We ran r2SCAN on Tl3AsO4 (space group P63) (at 300 K) and found that its median speed (heat carriers along the best direction) is 1.1 km/s and its median lifetime (heat carriers along the best direction) is 11 ps. We ran r2SCAN with HSE06 band edges on a Mg dopant on an In site (Mg_In) in ordered In1.5Ga0.5O3 (space group No. 148) (remark: further charges may be stable) and found that its zero phonon line (electron capture at charge 0) is 1.94 eV, its relaxation energy (electron capture at charge 0) is 1.02 eV, its mean phonon energy (electron capture at charge 0) is 49 meV, its lower bound on the Huang Rhys factor (electron capture at charge 0) is 21.1, its classical barrier to nonradiative capture (electron capture at charge 0) is 0.21 eV and its emission peak if radiative (electron capture at charge 0) is 0.92 eV. When MgHf2Ir2 (space group P4/mbm) is calculated with r2SCAN, the field gradient Vzz (Mg) is 2.97 ×10²¹ V/m², the field gradient's asymmetry (Mg) is 0.00, the quadrupole coupling size (Mg) is 14.3 MHz, the highest NQR line (Mg) is 4.29 MHz and the field gradient's asymmetry (Hf) is 0.32. We ran HSE06+SOC on hole-type charge carriers in Bi3O7Sb (space group No. 2) and found that its Seebeck coefficient at 600 K (doping 1e+18 per cm³) is 747 μV/K, its Seebeck coefficient at 600 K (doping 1e+19 per cm³) is 549 μV/K, its Seebeck coefficient at 600 K (doping 1e+20 per cm³) is 350 μV/K and its Seebeck coefficient at 600 K (doping 1e+21 per cm³) is 151 μV/K. We ran r2SCAN+rVV10 on C24H32N10NiO10 (space group No. 2) and found that its volume is 8.9 Å³ per atom. When Pt(111) on ZrO2(−111) (baddeleyite structure) is calculated with r2SCAN+rVV10 (remark: this method failed a lab check: a work of adhesion's change between two substrates), the work of separation is 1.25 J/m², the work of adhesion (at most twice the metal's surface energy) is 1.25 J/m² and the contact angle is 114 degrees. When CsOTe2Ti2 (space group No. 123) is calculated with r2SCAN+rVV10, the largest atomic moment is 0.69 μB, the magnetisation is 0.00 T and the size of the spin polarisation at Fermi level is 0.00 %. When zincblende AlN (-0.75% uniaxial deformation along [111]) is calculated with r2SCAN, the energy relative to the unstrained cell is 0.902 meV/atom and the uniaxial stress, positive in tension is -3.427 GPa. We ran r2SCAN on ClN3Pr6S4 (space group No. 62) and found that its electrons per atom (filled shells, Pr 5d) is 1.7, its band centre from the valence band top (filled shells, Pr 5d) is -2.41 eV, its electrons per atom (filled shells, N 2p) is 4.0, its band centre from the valence band top (filled shells, N 2p) is -1.09 eV, its electrons per atom (filled shells, S 3p) is 4.7 and its band centre from the valence band top (filled shells, S 3p) is -2.03 eV. When CuHf2Zr (space group No. 123) is calculated with r2SCAN, the theoretical band gap is 0.00 eV. We ran r2SCAN on AsCaRh (space group No. 198) and found that its permittivity at 633 nm (ε1) is -0.72 and its permittivity at 633 nm (ε2) is 18. We ran r2SCAN on the (110) facet of Ag3Al7 (space group No. 12) (11.5-Å-thick slab) and found that its surface energy is 0.90 J/m². When CoGa8Rh2 (space group No. 12) is calculated with r2SCAN, the formation energy is -0.31 eV per atom. In the lab, Al2MgO4 (Fd-3m) shows a thermal conductivity of 0.15 W/(cm K) (spinel, single crystal, 298 K). When normal spinel Al2MgO4 is calculated with PET-MAD-S 1.6 (machine-learned potential), the mean lattice thermal conductivity at 300 K is 33.25 W/(m K) and the mean lattice thermal conductivity at 300 K with a single isotope of each element is 33.72 W/(m K). We ran PBEsol on MgAl2Se4 (space group I-42m) and found that its formation energy is -0.93 eV per atom. We ran r2SCAN+rVV10 on Cs2I6PbSn (space group No. 123) and found that its nearest neighbours (Sn–I) is 3.07 Å, its nearest neighbours (Pb–I) is 3.11 Å and its nearest neighbours (Cs–I) is 4.37 Å. We ran r2SCAN on As2PS3Y6 (space group No. 12) and found that its bulk modulus is 89 GPa. We ran r2SCAN on SiLaAlOx glass (Si:La:Al = 65:25:10) (remark: a learned potential made the glass) and found that its static dielectric constant is 8.212. We ran r2SCAN on Al3N4V (space group No. 194) and found that its bulk modulus is 293 GPa. When BaNOY (space group No. 123) is calculated with LDA (remark: without LO-TO splitting), the highest zone-center phonon is 407 cm⁻¹. We ran CHGNet 0.3.0 (machine-learned potential) on LaNi2O6Ta (space group No. 146) and found that its bulk modulus is 120 GPa. We ran r2SCAN on AgAuTi2 (space group No. 51) and found that its colour CIELAB (L*) is 82, its colour CIELAB (a*) is -2, its colour CIELAB (b*) is 13 and its colour CIELAB (C*) is 13. When an O vacancy (V_O) in BaO2Zn (space group No. 152) (in the growth limit that most favours this defect) is calculated with r2SCAN with HSE06 band edges (remark: further charges may be stable), the formation energy with Fermi level in mid gap is 0.90 eV. We ran PBEsol on LaBiO2Se (space group P21/m) (+3% uniaxial strain along [001]) and found that its lowest optical phonon at the zone centre (negative if imaginary) is 59.56 cm⁻¹, its mean electronic relative permittivity is 7.466 and its long-wavelength refractive index (mean over directions) is 2.732.